Calculated properties

calcium disulphide in Cmcm by TM -> directional harmonic mean hole mass ⟨1/mh*⟩⁻¹ 0.563 m_e
MoNi2Au in P4/mmm by r²SCAN -> density of states at the Fermi energy including spin-orbit interaction 0.62 per eV per atom
LiZnSb in F-43m, electrons by HSE06 + spin-orbit coupling -> maximum PF/τ at 300 K with a Seebeck coefficient of at least 100 μV/K in magnitude 12 ×10¹⁰ W/(m K² s)
ZnMnSiO4 in Cmcm, (001) slab, half a layer of Mn termination above O, from the bulk band edges by HSE06 -> surface electron affinity (EA) 2.86 eV
Sr2Zn4GaSnGe2 in Amm2 by r²SCAN -> DOS within ~0.2 eV of EF 0.189 states/eV per atom
Hf2V2O8(SO4) in Cc by HSE06 -> calculated bandgap energy 4.59 eV
crystalline borazine (BNH2), at a pressure of 1 GPa by rVV10 -> directional harmonic mean hole mass ⟨1/mh*⟩⁻¹ 5.304 m_e
wurtzite-stannite copper cadmium tin sulphide by r²SCAN -> calculated minimum vertical band gap in the presence of SOC 0.31 eV [observed: Cu2CdSnS4 (I-42m): band gap = 1.41 eV]
HfTaMnFe in F-43m by r²SCAN -> L* 79, redness (a*) -2, b* -1, CIE 1976 a,b chroma 2
Hf2VB6 in P6/mmm by r²SCAN -> cell volume per atom 9.3 Å3/atom
HgZnO2 in R-3m by r2SCAN + spin-orbit coupling (remark: The undoped crystal's own electrons and holes change the coefficient by 10 μV/K or more up to 10¹⁸ per cm³ at 900 K, and the second set's often at heavier doping and lower temperature too. Those values hang on the gap, and on giving electrons and holes the same relaxation time. r2SCAN usually makes a gap too narrow. HSE06 gives these bands a gap of 2.28 eV) -> intrinsic Seebeck coefficient along the a axis at 600 K -367 μV/K, intrinsic Seebeck coefficient along the a axis at 900 K -219 μV/K, Seebeck coefficient Sc of the undoped material at 600 K -567 μV/K, Seebeck coefficient Sc of the undoped material at 900 K -372 μV/K
BiRuO4 in P21/c by r²SCAN -> per cent change in a-axis length for a unit-cell volume change of 1 per cent 0.46, percentage b-axis strain at 1% volumetric strain 0.22, percent c-axis strain at 1% volumetric strain 0.29
W6MoCr in Cmmm by r²SCAN -> average QTAIM atomic volume of W 16.2 Å³, average QTAIM atomic volume of Mo 14.8 Å³, average QTAIM atomic volume of Cr 11.2 Å³
SrCa2 in I4/mmm by r²SCAN -> formation energy 0.02 eV atom⁻¹
Li5ReN4 in Pmmn, (010) slab, thickness t = 13.4 Å by GGA-PBEsol -> surface ionization potential 4.10 eV
Sc4PSe3 in Cmmm by r²SCAN -> spectral position of the reflectivity minimum 530 nm, R_min at the reflectivity dip 18 %
Pt3GeBi2 in Cmcm by r²SCAN -> Bi 6s PDOS per atom integrated over occupied states 1.9, mean energy of the filled bismuth 6s states measured from the Fermi level -11.02 eV, Bi 6p PDOS per atom integrated over occupied states 3.0, mean energy of the filled bismuth 6p states measured from the Fermi level -3.75 eV
GeSi7C2 in R3m by vdW-DF3-opt2 -> DOS within ~0.2 eV of EF 0.085 states/eV per atom
Sb2F7 in P2_1/m, S_F defect, 2e site (0.34, 0.25, 0.62) by r2SCAN+rVV10 with HSE06 band edges (remark: further charges may be stable) -> no-phonon line energy for electron trapping by the defect in charge state 0 2.94 eV, Franck-Condon shift dFC for capture of an electron by a center of charge 0 1.10 eV, average vibrational quantum for electron capture by a centre of charge 0 56 meV, lower bound on the HR factor for electron capture at charge 0 19.7, emission peak energy for radiative electron capture in charge state 0 1.84 eV
RuPdGaAl in F-43m by optB88-vdW -> formation energy -0.57 eV atom⁻¹
rutile molybdenum(IV) oxide by r2SCAN+U -> plasma energy 2.20 eV, Fermi velocity vF (rms) 4.70 ×10⁵ m/s, ρ·λ 49.6 ×10⁻¹⁶ Ω m², ωp,min 1.70 eV, maximum plasma frequency 2.41 eV, ρ0λ along the best axis 42.8 ×10⁻¹⁶ Ω m²
4H-gallium monoselenide, V_Se defect, 2b site (1/3, 2/3, 0.61), under the growth conditions most favorable for the defect by r2SCAN+rVV10 with HSE06 band edges -> E_form (EF at midgap) 1.69 eV
Ca2AgFeO3Se in P4/nmm by r²SCAN -> electron effective mass mn* (density of states) 14 m_e, effective density of states in the conduction band at 300 K 1.3e+21 per cm³, CB1–CB2 separation within the CBM spin channel 0.00 eV, hole effective mass mh* 0.93 m_e, valence-band density-of-states effective mass 4.6 m_e, valence band effective density of states Nv at 300 K 2.5e+20 per cm³
Mg3Pd7Si4 in C2/m by r²SCAN -> ε2 at 0.5 eV excluding the intraband (Drude) term 61, ε2 at 0.75 eV excluding the intraband (Drude) term 49, ε2 at 1 eV excluding the intraband (Drude) term 44, ε2 at 1.25 eV excluding the intraband (Drude) term 35, ε2 at 1.5 eV excluding the intraband (Drude) term 26, ε2 at 2 eV excluding the intraband (Drude) term 18
Ni2SnP in Pnma by r²SCAN -> density of states at the Fermi energy including spin-orbit interaction 0.30 per eV per atom
RbKMnBr4 in P2_1/m by r2SCAN+U+rVV10 -> energy separation to the next valence band of the same spin 0.00 eV
Ag2HgGeTe2S2 in Fmm2 by HSE06 + spin-orbit coupling -> equilibrium electron-hole pair density of the undoped crystal at 300 K 1.3e+15 per cm³, equilibrium electron-hole pair density of the undoped crystal at 600 K 2.8e+17 per cm³, equilibrium electron-hole pair density of the undoped crystal at 900 K 2.4e+18 per cm³
Nb2V4Ga3N3 in C2/c by r²SCAN -> Bader partial charge averaged over Nb sites 1.27 e, Bader partial charge averaged over V sites 1.17 e, Bader partial charge averaged over Ga sites -0.68 e, Bader partial charge averaged over N sites -1.72 e
C14H18F2N6O6 in P-1 by r2SCAN+rVV10 shifted to the HSE06 gap -> direct absorption edge (α = 1 μm⁻¹) 4.61 eV, calculated E_onset − Eg 0.03 eV, direct absorption edge (α = 10 μm⁻¹) 4.62 eV, α_direct at λ = 589 nm 0.00 per μm, photovoltaic efficiency limit of a 0.5 μm film from direct optical transitions 0.0 %
hexalithium uranate in R-3m, conduction electrons by HSE06 + spin-orbit coupling (remark: The electrons are so heavy that they may hop rather than move in bands, which the calculation assumes) -> 900 K Seebeck coefficient when doped to 1e+18 carriers per cubic centimeter -816 μV/K, 900 K Seebeck coefficient when doped to 1e+19 carriers per cubic centimeter -619 μV/K, 900 K Seebeck coefficient when doped to 1e+20 carriers per cubic centimeter -420 μV/K, 900 K Seebeck coefficient when doped to 1e+21 carriers per cubic centimeter -216 μV/K
dimagnesium germanide in Pnma, biaxially strained by -1.6% in the (001) plane by r²SCAN -> a 6.932 Å, unit cell dimension b 4.138 Å, length of lattice vector c 8.088 Å, mass density 3.471 g/cm³, avg. NN distance rNN 2.701 Å, shortest center-to-vertex distance in the Ge coordination polyhedron 2.643 Å [observed: unstrained Mg2Ge (Fm-3m): density = 3.086 g/cm³]
Ag2CdSiS4 in Pmn2_1, Bi_S defect (site 1 of 3), on 1 of 16 sublattice sites by HSE06 -> energy of substitution 2.59 eV